Calculated properties

Within rev-vdW-DF2, trigonal La2Nd4SiTe5 in P-3m1 is found to have a unit cell volume of 380.3 Å³ and a number of atoms in the cell of 12.
orthorhombic TaMo3 in Cmmm was studied in PET-MAD-S 1.6 (machine-learned potential), where its unit-cell volume (Z = 2) equals 130.0 Å³ and its volume per atom equals 16.26 Å³.
Within WC, LiHg3Ga3Bi in P4mm is found to have a volume of the unit cell (Z = 1) of 165.0 Å³ and a volume per atom of 20.62 Å³.
Na2ZnPtO4 in P2/m was studied in DFT (r2SCAN), where its unit-cell volume equals 87.52 Å³ and its number of formula units Z equals 1.
orthorhombic LaNiGaSi in Cmcm was studied in DFT-PBEsol, where its unit cell volume equals 293.7 Å³ and its number of atoms in the cell equals 16.
UAsSe in P4/nmm was studied in DFT (r2SCAN), where its unit-cell volume equals 138.9 Å³ and its number of atoms in the cell equals 6.
Within DFT (r2SCAN), rhombohedral Hf2GaC in R-3m is found to have a unit cell volume (hexagonal axes) of 193.4 Å³ and a number of atoms in the cell of 12.
CoF3 in R-3c was studied in r2SCAN+rVV10, where its volume of the conventional unit cell (hexagonal axes, 24 atoms) equals 270.6 Å³.
Within DFT (r2SCAN), tetragonal Sr2MnTeO6 in I4/m (remark: not the ground state) is found to have a unit-cell volume of 259.2 Å³ and a number of formula units Z of 2.
Within MACE-MPA-0 (machine-learned potential), triclinic Mg2Zn4S5Se in P1 is found to have a cell volume of 261.1 Å³, a number of formula units Z of 1 and a volume per atom of 21.76 Å³.
Within DFT (r2SCAN), cubic BaCaBi6 in Fm-3m is found to have a unit cell volume of 1038 Å³ and a number of formula units Z of 4.
orthorhombic PdNSe2F6 in Cmmm was studied in rev-vdW-DF2, where its unit cell volume (20 atoms) equals 316.0 Å³.